As₃PSi₄Ta₂V₂ (space group I4mm) / GGA-PBEsol / cell volume V: 352.0 Å³ / number of formula units Z: 2
Mn2PdGe (space group P4/mmm) / GGA-PBEsol / unit cell volume (Z = 1): 52.65 Å³
BiInNiPd₃ (space group P3m1) / OFR2 / unit cell volume: 99.75 Å³ / number of atoms in the cell: 6
GaGe₂Hf₃Tc₃ (space group P6̄2m) / r²SCAN / unit cell volume: 147.4 Å³ / number of atoms in the cell: 9 / volume per atom: 16.38 Å³
SrZn2As2 (space group Pnma) / r²SCAN / volume of the conventional unit cell: 439.0 Å³ / number of formula units Z: 4
AlCuPd₂ (space group I4/mmm) / GGA-PBEsol / volume of the unit cell (8 atoms): 107.2 Å³
AsCuFeO₆ (space group C2/c) / r2SCAN+U / cell volume (Z = 4): 352.8 Å³
Zr5RuAl4 (space group P4/mmm) / GGA-PBEsol / unit-cell volume (Z = 1): 185.4 Å³
Cu₂GeMgTe₄ (space group I4̄) / r2SCAN+rVV10 / unit cell volume: 448.6 Å³ / number of formula units Z: 2
HfZrN2 (space group P-6m2) / revPBE / volume of the conventional unit cell: 194.4 Å³ / number of atoms in the cell: 16
KRbSe₆ (space group C2/m) / SG4 / cell volume: 489.3 Å³ / number of formula units Z: 2
Ca₄HgPd₄Zn (space group C2/m) / PET-OMat-S (machine-learned potential) / unit cell volume: 451.3 Å³ / number of formula units Z: 2 / volume per atom: 22.57 Å³